{"formula": "Ba2 Br1 N1", "sg": "R3̄m, no. 166", "xc": "r2SCAN + SOC", "remark": "The undoped crystal's own electrons and holes change the coefficient by 10 μV/K or more up to 10¹⁸ per cm³ at 900 K, and the second set's often at heavier doping and lower temperature too. Those values hang on the gap, and on giving electrons and holes the same relaxation time. r2SCAN usually makes a gap too narrow. HSE06 gives these bands a gap of 1.90 eV", "ratio of electrical conductivity to relaxation time at 900 K without doping [×10¹⁸ per Ω m s]": 0.011}
{"formula": "Ag1 Al2 Cu1 Te4", "sg": "I4̄2m, no. 121", "xc": "HSE06 + SOC", "ratio of electrical conductivity to relaxation time at 900 K without doping [×10¹⁸ per Ω m s]": 0.0013}